Simulation summary

ZrO2(210) (Pca2_1) deposited on FeAs2(010) (Pnnm) by r²SCAN+rVV10 -> ideal work of separation 0.96 J/m², shortest interatomic distance across the interface 2.16 Å, interface dipole -0.25 eV
Cu4In3AlSe8 (#1), holes by r²SCAN + SOC (remark: The undoped crystal's own electrons and holes change the coefficient by 10 μV/K or more up to 10¹⁹ per cm³ at 600 K and up to 10²⁰ at 900 K, and the second set's often at heavier doping and lower temperature too. Those values, of which some even have their sign reversed, hang on the gap, and on giving electrons and holes the same relaxation time. r2SCAN usually makes a gap too narrow. HSE06 gives these bands a gap of 1.01 eV) -> maximum S²σ/τ at room temperature 12 ×10¹⁰ W/(m K² s), maximum S²σ/τ at 600 K 30 ×10¹⁰ W/(m K² s), maximum S²σ/τ at 900 K 41 ×10¹⁰ W/(m K² s)
ZrIrGa5 (#123) by r²SCAN -> B0 124 GPa
CuAu-type InGaAs2 by r²SCAN+rVV10 -> first moment of the normalized indium partial phonon density of states 127 cm^-1, first moment of the normalized gallium partial phonon density of states 166 cm^-1, first moment of the normalized arsenic partial phonon density of states 180 cm^-1
orthorhombic CaVO3 (100) by r²SCAN -> vacuum work function 3.84 eV
TiMo2B2 (#127) by r²SCAN -> 3d-projected electron count per Ti site in the occupied bands 2.8, barycentre of the filled part of the Ti 3d band referenced to the Fermi energy -2.56 eV, 4d-projected electron count per Mo site in the occupied bands 5.2, barycentre of the filled part of the Mo 4d band referenced to the Fermi energy -3.27 eV, 2p-projected electron count per B site in the occupied bands 2.5, barycentre of the filled part of the B 2p band referenced to the Fermi energy -4.34 eV
alpha-SrTa2O6, electrons by r²SCAN + SOC -> Seebeck coefficient at 900 K and a carrier concentration of 1e+18 cm⁻³ -713 uV/K, Seebeck coefficient at 900 K and a carrier concentration of 1e+19 cm⁻³ -515 uV/K, Seebeck coefficient at 900 K and a carrier concentration of 1e+20 cm⁻³ -320 uV/K, Seebeck coefficient at 900 K and a carrier concentration of 1e+21 cm⁻³ -146 uV/K
CaB2TeO6 (#163) by r²SCAN -> magnetic moment 0.00 μ_B/atom
LaNiRhSnP (#129) by r²SCAN -> La-site Vzz 8.26 ×10²¹ V/m², ηQ(La) 0.00, La quadrupolar coupling constant CQ (absolute value) 41.1 MHz, maximum lanthanum nuclear quadrupole resonance (NQR) frequency 8.81 MHz, Ni-site Vzz 1.21 ×10²¹ V/m², ηQ(Ni) 0.00
LuMn6Se8 (#225) by PBEsol+SOC (remark: not the ground state) -> computed bandgap energy 0.00 eV
Ca2PtIn (#123) by r²SCAN -> Ca–Pt nearest-neighbor distance 3.01 Å, Ca–In nearest-neighbor distance 3.36 Å
CuMnCl5 (#15) by r²SCAN+U+rVV10 -> magnetic moment 0.43 μ_B/atom
Al3BN2As2 (P3m1) by HISS -> frequency of the lowest Γ-point optical mode (negative values denote imaginary frequencies) 67.79 cm^-1
US2Br2 (#12) by r²SCAN+rVV10 -> magnitude of ms(U) with SOC 1.82 μB
Cs4KTl3Br8 (#166) by r²SCAN+rVV10 -> Bader volume averaged over Cs sites 40.1 Å³, Bader volume averaged over K sites 22.7 Å³, Bader volume averaged over Tl sites 34.3 Å³, Bader volume averaged over Br sites 44.8 Å³
CuMn2Ti3(PO4)6 (#1) by r²SCAN+U -> computed dE_g^dir/d ln V -0.18 eV, log-log slope of magnetic moment versus volume 0.03, hydrostatic bulk modulus 125 GPa
ScAl2F9 (#164) by r²SCAN -> computed Eg (direct) 7.47 eV
half-Heusler MnCoSb by r²SCAN -> interband contribution to ε2 at 0.5 eV 17, interband contribution to ε2 at 0.75 eV 16, interband contribution to ε2 at 1 eV 14, interband contribution to ε2 at 1.25 eV 16, interband contribution to ε2 at 1.5 eV 13, interband contribution to ε2 at 2 eV 17
CsTl2IF2 (#11) by r²SCAN+rVV10 -> ΔE_hull 16 meV per atom, cohesive energy of the solid 3.30 eV/atom, density ρ 6.48 g/cm^3, E_form (SOC) -1.788 eV/atom
Hf4VZn3 (#123) by r²SCAN -> bulk resistivity times mean free path along the axis where the product is largest 74.2 ×10⁻¹⁶ Ω m²
HfTi4N5 (#139) by r²SCAN -> density ρ 7.31 g/cm^3, decomposition energy (negative if stable) 29 meV per atom, cohesive energy of the solid 6.81 eV/atom, density of states at the Fermi level 0.43 per eV per atom
ZrSiTe–single-layer WSSe (Se side down) interface by r²SCAN+rVV10 with HSE06 band edges (remark: this method failed a lab check: a barrier's change between two contacts, against spectra) -> φBn 1.605 eV, φBp 0.325 eV
PbSn4S5 (100) (#79), 9.1 Å film by HISS -> VBM depth below vacuum 5.16 eV
Sc2Pt4AlSi (#38) by r²SCAN -> interband contribution to ε2 at 3 eV 15, interband contribution to ε2 at 5 eV 11